Simulation summary

formula, space group, case, method, result
YbOBr, P4/nmm, "sheet, 2 layers", SevenNet-l3i5+D3(BJ) (machine-learned potential), cleavage energy 0.34 J/m²
Al1 Cr1 F6, No. 225, -, Hartree-Fock, net magnetic moment 0.38 μB per atom